| Formula | Symmetry | Theory | Result |
|---|---|---|---|
| H3SI | R3m, No. 160 | r2SCAN shifted to the HSE06 gap + SOC | refractive index at 589 nm (across c) 2.26; refractive index at 589 nm (along c) 1.99 |
| CaCuP2O7 | P2_1/c, No. 14 | r2SCAN shifted to the HSE06 gap | refractive index at 589 nm (nearly perpendicular to the bc plane) 1.64; refractive index at 589 nm (along b) 1.68; refractive index at 589 nm (at 8° from c) 1.69 |
| TiNb3O2Cl7 | C2/c, No. 15 | r2SCAN+U shifted to the HSE06 gap | refractive index at 589 nm (along b) 2.38; refractive index at 589 nm (at 37° from c) 2.42; refractive index at 589 nm (at 31° from a) 2.55 |
| CsIO3 | R3m, No. 160 | r2SCAN shifted to the HSE06 gap | refractive index at 589 nm (across c) 1.95; refractive index at 589 nm (along c) 1.77 |
| PbCo(SeO4)2 | C2/m, No. 12 | r2SCAN+U shifted to the HSE06 gap | refractive index at 589 nm (at 8° from b) 1.90; refractive index at 589 nm (at 8° from a) 1.91; refractive index at 589 nm (nearly perpendicular to the ab plane) 1.96 |
| K2Li2GeO4 | P-1, No. 2 | r2SCAN shifted to the HSE06 gap | refractive index at 589 nm (nearly perpendicular to the ac plane) 1.62; refractive index at 589 nm (at 4° from a) 1.64; refractive index at 589 nm (at 16° from c) 1.66 |
| KSbTeO6 | P312 | r2SCAN shifted to the HSE06 gap | refractive index at 589 nm (across c) 1.77; refractive index at 589 nm (along c) 1.70 |
| LiBaCeS3 | Cmcm | r2SCAN+rVV10 shifted to the HSE06 gap | refractive index at 589 nm (along a) 2.19; refractive index at 589 nm (along b) 2.13; refractive index at 589 nm (along c) 2.15 |
| C8H6BrCl3O | P-1, No. 2 | r2SCAN+rVV10 shifted to the HSE06 gap | refractive index at 589 nm (at 23° from a) 1.62; refractive index at 589 nm (at 18° from b) 1.91; refractive index at 589 nm (at 17° from c) 1.97 |
| CoU2F10·8H2O | P21/c | r2SCAN+U+rVV10 shifted to the HSE06 gap | refractive index at 589 nm (along b) 1.53; refractive index at 589 nm (at 42° from c) 1.54; refractive index at 589 nm (at 47° from a) 1.55 |
| Rb2Cu2NiF6 | C2/m, No. 12 | r2SCAN+U shifted to the HSE06 gap | refractive index at 589 nm (along b) 1.57; refractive index at 589 nm (at 13° from a) 1.63; refractive index at 589 nm (at 13° from c) 1.72 |
| AgReO2F4 | P-42_1m, No. 113 | r2SCAN+rVV10 shifted to the HSE06 gap | refractive index at 589 nm (across c) 1.86; refractive index at 589 nm (along c) 1.84 |